{"compound": "Tl3GaCr2Te6", "space_group": "C2/m", "method": "r2SCAN+rVV10", "μ_Ga [Bohr magnetons]": 0.04, "μ_Cr [Bohr magnetons]": 3.20}